Computed values

We ran MACE-MPA-0 (machine-learned potential) on RuSrO2S (space group P4/mmm) and found that its volume of the conventional unit cell is 80.75 Å³ and its number of formula units Z is 1.
We ran DFT-r2SCAN on LaOS (space group C2/m) and found that its volume of the conventional unit cell is 248.2 Å³, its number of formula units Z is 4 and its volume per atom is 20.68 Å³.
When VCa3O4 (space group I4/mmm) is calculated with r2SCAN+U, the volume of the conventional unit cell is 204.0 Å³ and the number of atoms in the cell is 16.
When MnPd6Au2 (space group C2/m) is calculated with MACE-MPA-0 (machine-learned potential), the volume of the conventional unit cell (Z = 2) is 287.7 Å³.
We ran HSE12s on V5Pt (space group Cmmm) and found that its volume of the conventional unit cell (Z = 2) is 158.1 Å³ and its volume per atom is 13.18 Å³.
We ran PET-OMat-S (machine-learned potential) on NiAs-type VS and found that its volume of the conventional unit cell is 53.38 Å³, its number of atoms in the cell is 4 and its volume per atom is 13.34 Å³.
We ran rVV10 on SnHf2S6 (space group P-31m) and found that its volume of the conventional unit cell (Z = 1) is 209.6 Å³.
When Al5RuTi2 (space group Cmmm) is calculated with optB88-vdW, the volume of the conventional unit cell is 243.9 Å³ and the number of formula units Z is 2.
When SrInO4N (space group P-1) is calculated with DFT-r2SCAN, the volume of the conventional unit cell (28 atoms) is 387.0 Å³.
When Ti2Zn2O5 (space group Pm) is calculated with r2SCAN+U, the volume of the conventional unit cell is 823.7 Å³ and the number of formula units Z is 8.
We ran MACE-MPA-0 (machine-learned potential) on SnZn2O4 (space group Imma) and found that its volume of the conventional unit cell is 678.8 Å³ and its number of atoms in the cell is 56.
When ZrRb2F6 (space group P-3m1) is calculated with r2SCAN+U, the volume of the conventional unit cell is 155.0 Å³, the number of formula units Z is 1 and the volume per atom is 17.22 Å³.
When MoWSi2 (space group P4mm) is calculated with DFT-PBEsol, the volume of the conventional unit cell is 55.35 Å³, the number of formula units Z is 1 and the volume per atom is 13.84 Å³.
We ran DFT-r2SCAN on GdCu18In8Ga9O36 (space group P-3m1) and found that its volume of the conventional unit cell (Z = 1) is 892.1 Å³.
When MoKCs2Br3F3 (space group Fmm2) is calculated with DFT-r2SCAN, the volume of the conventional unit cell is 1148 Å³ and the number of formula units Z is 4.
When KFeO2 (space group Pnnm) is calculated with r2SCAN+U, the volume of the conventional unit cell is 1051 Å³ and the number of atoms in the cell is 48.
We ran r2SCAN+rVV10 on SrZrAs2O8 (space group C2/m) and found that its volume of the conventional unit cell (Z = 2) is 350.8 Å³ and its volume per atom is 14.62 Å³.
When PbBaBr4 (space group P2/c) is calculated with r2SCAN+rVV10, the volume of the conventional unit cell is 435.4 Å³ and the number of atoms in the cell is 12.
When CsSr2PuCl8 (space group Pmmm) is calculated with r2SCAN+rVV10, the volume of the conventional unit cell (Z = 1) is 355.4 Å³ and the volume per atom is 29.62 Å³.
We ran DFT-HSE06 on Al4Ru5IrMo2 (space group I4/mmm) and found that its volume of the conventional unit cell (Z = 2) is 325.1 Å³.
When C7H16F3NO3S (space group P-1) is calculated with HSE06+D3, the volume of the conventional unit cell (62 atoms) is 582.4 Å³.
When Ag3CuZn4 (space group R-3m) is calculated with optPBE-vdW, the volume of the conventional unit cell (hexagonal axes, Z = 3) is 381.5 Å³.
We ran r2SCAN+U on Mn2TbBaO6 (space group Cmmm) and found that its volume of the conventional unit cell (Z = 4) is 463.2 Å³.
We ran SevenNet-l3i5 (machine-learned potential) on InTi2BaO6 (space group Cm) and found that its volume of the conventional unit cell is 323.9 Å³ and its number of formula units Z is 2.